DFT results

r2SCAN+rVV10 predicts that CsBiHg2Br8 (P-1) has a Hg–Br nearest-neighbor distance of 2.55 Å, a Bi–Br nearest-neighbor distance of 2.84 Å and a Cs–Br nearest-neighbor distance of 3.60 Å.

r2SCAN meta-GGA predicts that NaInC2O6 (R-3, No. 148) has an O 2p electron count per atom (filled states) of 4.7 and a band center ε_2p − E_VBM of occupied O states of -3.07 eV.

r2SCAN+rVV10 gives C5H8N4O2 (Pca2_1, No. 29) a C 2p electron count per atom (filled states) of 2.6, a band center ε_2p − E_VBM of occupied C states of -4.36 eV, a H 1s electron count per atom (filled states) of 0.7, a band center ε_1s − E_VBM of occupied H states of -4.50 eV, an O 2p electron count per atom (filled states) of 4.5 and a band center ε_2p − E_VBM of occupied O states of -2.95 eV.

r2SCAN+rVV10 predicts that the bcc W (110)/hexagonal AlN (11-20) interface (remark: this method failed a lab check: work of separation) has a W_sep of 2.53 J/m2.

r2SCAN+D3(BJ) predicts that an atomically thin sheet of ZrHfSe2Te2 (Pm, No. 6) (4 monolayers) has a mean distance to the closest neighbouring atom of 2.740 Å, a vertical distance between the top and bottom atoms of 23.04 Å and a mean interlayer d-spacing of 6.511 Å.

AM05 gives Ir2RuWO8 (Cmm2, No. 35) a density of states N(E) averaged over approximately EF ± 0.4 eV of 0.491 states/eV per atom.

r2SCAN+rVV10 predicts that Cd31CmAsTe23S8 (Cm) has a volume per atom of 31.9 A^3/atom.

B3LYP predicts that Ruddlesden–Popper Zr2Ba3O7 (remark: without LO-TO splitting) has a highest optical phonon frequency at Γ of 646 cm^-1.

HSE06 hybrid DFT gives interstitial Pt in amorphous La2Si2O7 (mean over sites) (remark: this method missed its lab check; a learned potential made the glass; only 2 of 6 sites gave a value) a vertical defect level above Ev, charge state +3 to +4 of -0.93 eV and a vertical charge transition level below the CBM, charge +3 to +4 of 6.67 eV.

r2SCAN meta-GGA gives Na2PdSe2O6 (C2/m, No. 12) a b-axis hole effective mass of 3.4 m₀.

DFT (PBEsol) predicts that FeTiSi (Pnma, No. 62) (remark: without LO-TO splitting) has a highest optical phonon frequency at Γ of 470 cm^-1.

r2SCAN meta-GGA predicts that CsTeF5 (Pnma) has a Cs 5p electron count per atom (filled states) of 6.0, a band center ε_5p − E_VBM of occupied Cs states of -5.16 eV, a Te 5s electron count per atom (filled states) of 1.5, a band center ε_5s − E_VBM of occupied Te states of -7.41 eV, a Te 5p electron count per atom (filled states) of 1.5 and a band center ε_5p − E_VBM of occupied Te states of -4.46 eV.

DFT (PBEsol) predicts that GeSi3C4 (P-4m2, No. 115) (ε_[001] = -3%, uniaxial) (remark: doubtful) has a mean clamped-ion dielectric constant of 7.325 and a static refractive index n(0) averaged over directions of 2.706.

r2SCAN + SOC gives conduction-band electrons in Cu2RbBr3 (Cmcm, No. 63) a Seebeck coefficient α for a doping density of 1e+18/cm³ at 900 K of -496 uV/K, a Seebeck coefficient α for a doping density of 1e+19/cm³ at 900 K of -301 uV/K and a Seebeck coefficient α for a doping density of 1e+20/cm³ at 900 K of -128 uV/K.

r2SCAN meta-GGA gives In4NiBa (Pmma, No. 51) a mean atoms-in-molecules (AIM) basin volume for Ba of 29.3 Å³, a mean atoms-in-molecules (AIM) basin volume for Ni of 17.1 Å³ and a mean atoms-in-molecules (AIM) basin volume for In of 26.7 Å³.

r2SCAN meta-GGA predicts that Y4InGaO (Cmcm) has a C_abs/V of a small sphere in water (400–700 nm) of 23 μm²/μm³ and a C_abs/V of a small sphere in water (700–1350 nm) of 5.4 μm²/μm³.

DFT (PBEsol) gives a neutral Pd-site vacancy in PbPd3 (Pm-3m, No. 221) (palladium chemical potential at its upper limit) a defect formation energy of 1.08 eV.

r2SCAN meta-GGA predicts that PtSrGe (P-6m2, No. 187) has an unscreened plasma frequency of 5.39 eV, a root-mean-square Fermi velocity of 5.99 ×10⁵ m/s, a bulk resistivity × electron mean free path of 11.7 ×10⁻¹⁶ Ω m², a plasma frequency along the direction where it is lowest of 2.95 eV, a max. plasma freq. of 6.26 eV and a ρ0λ along the best axis of 9.43 ×10⁻¹⁶ Ω m².

r2SCAN meta-GGA predicts that Au2Ag5Pd2 (P-1, No. 2) has an EFG tensor eigenvalue Vzz for Pd of 0.58 ×10²¹ V/m², a palladium electric field gradient (EFG) asymmetry parameter of 0.80, an abs(CQ) for Pd of 9.27 MHz and a highest ν_NQR(Pd) of 2.53 MHz.

r2SCAN+U predicts that PuYO5 (C2/c, No. 15) has a ΔE_hull of 153 meV/atom and a mass density of 6.44 g/cm3.

r2SCAN meta-GGA gives Ag2Cu (I4/mmm, No. 139) a perceptual lightness L* of 92, a CIE 1976 a* coordinate of 1, a CIELAB yellow-blue coordinate b* of 17 and a chroma in the CIE L*a*b* colour space of 17.

HSE06 + SOC gives the Si1−xGex (x = 0.5)/Si0.25Ge0.6875Sn0.0625 heterojunction grown on Si0.25Ge0.75(001) a conduction band lineup (Si0.25Ge0.6875Sn0.0625 measured from Si0.5Ge0.5) of 0.244 eV, a valence band lineup (Si0.5Ge0.5 measured from Si0.25Ge0.6875Sn0.0625) of -0.320 eV, a theoretical band gap of Si0.5Ge0.5 of 0.826 eV and a theoretical band gap of Si0.25Ge0.6875Sn0.0625 of 0.749 eV.

r2SCAN meta-GGA predicts that Pt2HoSi(010) (Pnma, No. 62) (a half layer of Pt termination above HoSi) has an electron work function of 3.95 eV.

HSE06 hybrid DFT gives C15H13Cl2NO2 (P-1, No. 2) a theoretical VBM–CBM gap of 3.99 eV.